monoclinic hafnia in P2$_{1}$/c, complex of a tin dopant on a hafnium site and nitrogen at an interstitial site / PBE0 (remark: N_i(-3) can rearrange into a lower defect; the host may rearrange around N_i(-3); N_i can rearrange into a lower defect) / association energy ((Sn$_{Hf}$-N$_{i}$)′′′ formed from Sn$_{Hf}^{×}$ + N$_{i}$′′′, positive means attraction): 0.17 eV
wurtzite gallium nitride in P6$_{3}$mc, complex of a boron dopant on a gallium site and a germanium dopant on a gallium site / DFT-HSE06 / association energy (E$_{F}$ at the VBM, positive means attraction): -0.08 eV / association energy (E$_{F}$ at midgap, positive means attraction): -0.04 eV / association energy (E$_{F}$ at the CBM, positive means attraction): -0.03 eV / association energy (neutral defects, positive means attraction): -0.03 eV